Simulation summary

Crystal & Symmetry & Theory & Result \\
\hline
Zr4AuGaN2 & P-6m2 & r²SCAN & conventional cell volume 130.5 Å³; number of atoms in the cell 8; volume per atom 16.32 Å³ \\
YNi & Cmcm & r²SCAN & unit cell volume (8 atoms) 160.9 Å³ \\
rhombohedral Sn$_{5}$C$_{3}$ & R3m, no. 160 & r²SCAN & cell volume V (hexagonal axes) 494.8 Å³; number of formula units Z 3; volume per atom 20.62 Å³ \\
cubic KAl$_{2}$Ga & F-43m, no. 216 & rVV10 & cell volume 363.4 Å³; number of atoms in the cell 16 \\
trigonal InCdBiCl$_{6}$ & P312, no. 149 & PBEsol & volume of the unit cell (9 atoms) 278.3 Å³ \\
monoclinic MgCd$_{2}$Te$_{3}$ & Cc, no. 9 & r2SCAN+rVV10 & volume of the unit cell 820.1 Å³; number of atoms in the cell 24 \\
trigonal Nb$_{2}$CH & P-3m1, no. 164 & PBEsol & unit cell volume (4 atoms) 42.20 Å³ \\
BaPa2S6 & P-31m & r2SCAN+rVV10 & unit-cell volume (9 atoms) 270.5 Å³ \\
trigonal CsScZnF$_{6}$ & P312, no. 149 & r²SCAN & volume of the conventional unit cell 168.5 Å³; number of atoms in the cell 9; volume per atom 18.72 Å³ \\
orthorhombic Ru$_{2}$Si & Pnma, no. 62 & r²SCAN & conventional cell volume 155.8 Å³; number of atoms in the cell 12 \\
Li2N3 & Pm-3 & r²SCAN & volume of the unit cell 120.3 Å³; number of formula units Z 2 \\
ScPt2Cu & P4/mmm & PBEsol & unit-cell volume 59.25 Å³; number of formula units Z 1 \\